r2SCAN+rVV10 run on InGeF3 [No. 4] finished: mean Bader charge (In) = 0.90 e, mean Bader charge (Ge) = 1.48 e, mean Bader charge (F) = -0.79 e
r2SCAN run on Cu2SeCl2 [No. 15] finished: mean Bader charge (Cu) = 0.74 e, mean Bader charge (Se) = -0.31 e, mean Bader charge (Cl) = -0.58 e
r2SCAN run on Li3PaO4 [I4/mmm] finished: mean Bader charge (Li) = 0.90 e, mean Bader charge (Pa) = 2.86 e, mean Bader charge (O) = -1.39 e
r2SCAN run on Y2In3Si2 [No. 12] finished: mean Bader charge (Y) = 1.55 e, mean Bader charge (In) = -0.28 e, mean Bader charge (Si) = -1.13 e
r2SCAN run on VNi6Sn [No. 123] finished: mean Bader charge (V) = 1.16 e, mean Bader charge (Ni) = -0.28 e, mean Bader charge (Sn) = 0.51 e
r2SCAN run on EuBi3V4O16 [No. 115] finished: mean Bader charge (Eu) = 2.20 e, mean Bader charge (Bi) = 2.16 e, mean Bader charge (V) = 2.25 e, mean Bader charge (O) = -1.11 e
r2SCAN+U run on CsBaTiF6 [Imma] finished: mean Bader charge (Cs) = 0.94 e, mean Bader charge (Ba) = 1.73 e, mean Bader charge (Ti) = 2.19 e, mean Bader charge (F) = -0.81 e
r2SCAN+rVV10 run on C18H24CuN6O10 [No. 2] finished: mean Bader charge (N) = -1.00 e, mean Bader charge (H) = 0.38 e, mean Bader charge (Cu) = 1.25 e, mean Bader charge (C) = 0.45 e, mean Bader charge (O) = -1.25 e
r2SCAN run on RbK2Cu3P2 [No. 166] finished: mean Bader charge (Rb) = 0.76 e, mean Bader charge (K) = 0.76 e, mean Bader charge (Cu) = 0.00 e, mean Bader charge (P) = -1.14 e
r2SCAN run on La2Ag2Ga3 [No. 12] finished: mean Bader charge (La) = 1.37 e, mean Bader charge (Ag) = -0.73 e, mean Bader charge (Ga) = -0.42 e
r2SCAN run on K5TlF6 [No. 12] finished: mean Bader charge (K) = 0.87 e, mean Bader charge (Tl) = 0.81 e, mean Bader charge (F) = -0.86 e
r2SCAN run on MnFe2Se4 [No. 12] finished: mean Bader charge (Mn) = 1.12 e, mean Bader charge (Fe) = 1.00 e, mean Bader charge (Se) = -0.78 e
r2SCAN+rVV10 run on RbBeGaBr4 [No. 11] finished: mean Bader charge (Rb) = 0.86 e, mean Bader charge (Be) = 1.69 e, mean Bader charge (Ga) = 0.70 e, mean Bader charge (Br) = -0.81 e
r2SCAN run on Mg2NiRh2PdZn2 [No. 115] finished: mean Bader charge (Mg) = 1.59 e, mean Bader charge (Ni) = -0.56 e, mean Bader charge (Rh) = -1.10 e, mean Bader charge (Pd) = -0.89 e, mean Bader charge (Zn) = 0.24 e
r2SCAN+rVV10 run on PbPaUS6 [No. 163] finished: mean Bader charge (Pb) = 1.21 e, mean Bader charge (Pa) = 2.36 e, mean Bader charge (U) = 2.19 e, mean Bader charge (S) = -0.96 e
r2SCAN run on Ca5InSn4 [P4/mmm] finished: mean Bader charge (Ca) = 1.30 e, mean Bader charge (In) = -1.26 e, mean Bader charge (Sn) = -1.32 e